Calculated properties

- hexagonal In3La3NiPt2 (space group P-62m): r2SCAN meta-GGA electron-phonon coupling strength 0.84, proportion of the total e-ph coupling strength λ carried by the three lowest-lying branches 17 %, superconducting transition temperature 4.9 K, superconducting Tc from anisotropic theory 5.2 K, Tc^McMillan 5.1 K, Tc (Allen-Dynes) 5.3 K